Crystal, Symmetry, Theory, Remark, Result
YTaCo, P4/nmm, DFT-r2SCAN, -, orbital-resolved DOS at E_F for Y 4d (eV⁻¹ per Y atom) 0.85; orbital-resolved DOS at E_F for Ta 5d (eV⁻¹ per Ta atom) 0.62; orbital-resolved DOS at E_F for Co 3d (eV⁻¹ per Co atom) 0.41
CaLa2N6Ta2, I4/mmm, DFT-r2SCAN, -, E_f -1.54 eV per atom
Mg5Ga2 contact to 4H-SiC(000-1), -, r²SCAN with HSE06 band edges, this method failed its lab check, Schottky barrier Φ_n 1.07 eV; Schottky barrier Φ_p 2.06 eV
MgTe(11-20) [P6_3mc]/HgCdO2(11-1) [C2/m], -, r²SCAN+rVV10 with HSE06 band edges, -, valence band offset ΔE_v (positive if lower in HgCdO2) 1.13 eV; conduction band offset ΔE_c (positive if lower in HgCdO2) 2.39 eV